{"compound": "RbSb2Br7", "space_group": "P-1", "method": "r2SCAN+rVV10", "number of 4p electrons per rubidium atom in filled states": 6.0, "occupied Rb 4p band centre relative to the VBM [eV]": -9.74, "number of 5s electrons per antimony atom in filled states": 1.9, "occupied Sb 5s band centre relative to the VBM [eV]": -7.49, "number of 5p electrons per antimony atom in filled states": 2.2, "number of 4p electrons per bromine atom in filled states": 5.4}